Simulation summary

Formula, Space group, System, Theory, Remark, Result
Cs2 F4 Sr1, "I4/mmm, no. 139", at 2 GPa, GGA-PBEsol, -, lowest optical phonon frequency at Γ (imaginary shown as negative) 19.05 cm⁻¹
zinc selenite, "Pnma, no. 62", at 300 K, r²SCAN, -, a-axis κ_ph within one 100 nm crystallite 1.8 W/mK; lattice thermal conductivity along the b axis within a single 100 nm grain 2.0 W/mK; c-axis lattice thermal conductivity of a single 100 nm grain 1.7 W/mK
CrB-type scandium monosilicide, "Cmcm, no. 63", -, r²SCAN, -, scandium 3d occupation number per atom 2.0; centroid of the occupied Sc 3d PDOS (E_F = 0) -1.88 eV; silicon 3p occupation number per atom 3.1; centroid of the occupied Si 3p PDOS (E_F = 0) -3.32 eV
P63mc AlN(11-20) on Fm-3m Al(111), -, -, r2SCAN+rVV10, this method missed its lab check, "film k-value (static, out-of-plane) 7.86"
Au1 Pd2 Pt1 Zn1, "Cmcm, no. 63", -, AM05, -, density of electronic states g(E) within roughly 0.2 eV on either side of the Fermi level 0.650 states/eV per atom
body-centered cubic palladium, -, -, r²SCAN, -, mean Bader atomic volume of palladium 15.0 Å^3
Fe3 Pd8, "C2/m, no. 12", -, r²SCAN, -, shear modulus μ 60.4 GPa; E 163 GPa; Poisson ratio (ν) 0.35; density ρ 10.7 g/cc; inverse volume compressibility 183 GPa; elastic anisotropy index Aᵁ 1.6
Bi2 S2 Se1, "R-3m, no. 166", -, HSE06+SOC, -, 300 K intrinsic carrier concentration 5.2e+13 cm⁻³; 600 K intrinsic carrier concentration 1e+17 cm⁻³; 900 K intrinsic carrier concentration 1.8e+18 cm⁻³
Ca1 Ni2 Y1, "Amm2, no. 38", -, r²SCAN, -, plasma frequency ω_p 3.43 eV; square root of the mean-square Fermi velocity 3.96 ×10⁵ m/s; ρλ 18.1 ×10⁻¹⁶ Ω m²; minimum plasma frequency 2.28 eV; maximum plasma frequency 4.25 eV; resistivity–mean free path product along the best axis 11.0 ×10⁻¹⁶ Ω m²
Nd2 Pm1 Rb3 S6, "C2/m, no. 12", -, r2SCAN+rVV10, 4f levels left out, calculated minimum direct band gap 2.81 eV
C13H12Br2N4OZn, P-1, -, r2SCAN+rVV10, -, E above hull 232 meV atom⁻¹; E_coh 4.85 eV atom⁻¹; density ρ 2.15 g/cc
In1 Sb2 Te4, "R-3m, no. 166", -, rev-vdW-DF2, -, density of electronic states g(E) within roughly 0.2 eV on either side of the Fermi level 0.446 states/eV per atom
P2TeO7, P-1, -, r2SCAN+rVV10, -, average on-site force constant of P 987 N/m; average on-site force constant of Te 343 N/m; average on-site force constant of O 352 N/m
"junction between SrZrO3 and PbZr0.75Ti0.25O3, pseudomorphic on PbZr0.75Ti0.25O3(001)", -, -, a dielectric-dependent hybrid+SOC, -, VBO (SrZrO3 relative to PbZr0.75Ti0.25O3) -1.288 eV; calculated energy gap of SrZrO3 5.916 eV; calculated energy gap of PbZr0.75Ti0.25O3 3.235 eV
Ba2SrIrS6, Fm-3m, -, r2SCAN+SOC, "doubtful: a missing or small moment may come from starting with too little spin, or none", density of electronic states g(E) within roughly 0.2 eV on either side of the Fermi level 1.145 states/eV per atom
Cr1 Cu2 O8 Sr2 Y1, "P4/mmm, no. 123", -, r2SCAN+SOC, -, m_L(Cu) with spins along the c direction 0.061 Bohr magnetons; m_L(Cr) with spins along the c direction -0.025 Bohr magnetons; m_L(Cu) with spins along the a direction 0.020 Bohr magnetons; m_L(Cr) with spins along the a direction -0.018 Bohr magnetons
Li2 Mo1 O6 Te1, "P21/c, no. 14", -, MS2, -, E_form -1.9 eV atom⁻¹
As1 La2 Te1, "P4/mmm, no. 123", on the lattice of La2AsSe, AM05, -, lowest optical phonon frequency at Γ (imaginary shown as negative) 64.67 cm⁻¹
Tm8CoIn3, P63mc, -, r²SCAN, "metallic, and in good metals electrons carry most of the heat", B/G ratio 1.63; longitudinal acoustic velocity 3.39 km s⁻¹; transverse elastic wave velocity v_t 1.97 km s⁻¹; mean sound velocity v_m 2.19 km s⁻¹; Debye temperature T_D 221 K; minimum phonon thermal conductivity 0.47 W/mK
Al1 Zr8, "I4/mmm, no. 139", -, "r2SCAN, harmonic", -, "min. optical phonon freq. at Γ (DFT-r2SCAN, neg. if imag.) 83 cm⁻¹; highest q = 0 phonon frequency from the analytic part of the r2SCAN dynamical matrix 260 cm⁻¹; lowest cell-doubling phonon frequency (r2SCAN, negative if imaginary) 61 cm⁻¹; r2SCAN most negative phonon frequency (0 if no imaginary modes) 0 cm⁻¹; maximum phonon frequency (r2SCAN) 268 cm⁻¹; phonon DOS centroid (r2SCAN) 138 cm⁻¹"
In2 Li2 Se6 Si1, "Cc, no. 9", "V_{Si} defect, in the growth that favours it most", r2SCAN+rVV10 with HSE06 band edges, further charges may be stable, defect formation energy of the +2 charge state for E_F at the valence band edge -0.27 eV; defect formation energy of the +1 charge state for E_F at the valence band edge 0.99 eV; defect formation energy of the 0 charge state for E_F at the valence band edge 1.55 eV; defect formation energy of the -1 charge state for E_F at the valence band edge 3.46 eV; defect formation energy of the -2 charge state for E_F at the valence band edge 5.18 eV; defect formation energy of the -3 charge state for E_F at the valence band edge 7.88 eV
"O-Zr-Al glass (18.2 at.% Zr and 18.2 at.% Al, balance O)", -, "O_{i} defect, mean over sites", HSE, this method missed its lab check; a learned potential made the glass; only 2 of 6 sites gave a value, vertical CTL (-1 → 0) vs. VBM -0.09 eV; E_CBM − ε_vert(-1→0) 5.35 eV
Ca2 Ga1 In1 N2, "P4mm, no. 99", "Yb_{Ca} defect (site 1 of 2), 1 in 8", GGA-PBEsol, "doubtful: a missing or small moment may come from starting with too little spin, or none", density of electronic states g(E) within roughly 0.4 eV on either side of the Fermi level 0.697 states/eV per atom
La4NiSn3, Pmm2, -, r²SCAN, -, Bader partial charge averaged over La sites 1.28 e; Bader partial charge averaged over Ni sites -1.19 e; Bader partial charge averaged over Sn sites -1.31 e